{"formula": "RhSn2", "sg": "Fddd", "xc": "DFT-r2SCAN", "calculated E_gap [eV]": 0.00, "observed": "RhSn2 (C16, I4/mcm): band gap 0 eV (a metal, no gap)"}
{"formula": "SnAg4Ba2Ge3", "sg": "P-4m2", "xc": "DFT-r2SCAN", "L*": 72, "a* (CIELAB colour)": 11, "CIE 1976 b* coordinate": 8, "CIE 1976 a,b chroma": 13}
{"formula": "CuRhY2", "sg": "P4/mmm", "xc": "DFT-r2SCAN", "average Bader volume of Y [Å3]": 15.5, "average Bader volume of Rh [Å3]": 27.6, "average Bader volume of Cu [Å3]": 22.6}
{"formula": "Zr2ScSi", "sg": "I-4m2", "xc": "DFT-PBEsol", "formation energy from the elements [eV/atom]": -0.39}
{"formula": "V2Rh3O10", "sg": "P42/mnm", "xc": "r²SCAN+DMFT at 600 K, paramagnetic", "Eg (DMFT, paramagnetic) [eV]": 0.0}
{"formula": "Bi2Nb5", "sg": "I4/mmm", "xc": "DFT-r2SCAN", "D_calc [g/cm³]": 9.45, "decomposition energy (negative if stable) [meV/atom]": 27, "atomization energy per atom [eV/atom]": 5.27, "density of states at the Fermi energy [per eV per atom]": 0.74}
{"formula": "Ca3Zn2Ge4", "sg": "C2/m", "xc": "DFT-r2SCAN", "ρλ product along the least favorable axis [×10⁻¹⁶ Ω m²]": 76.7}
{"formula": "La5As4Te", "sg": "Immm", "xc": "r²SCAN+rVV10", "B0 [GPa]": 70}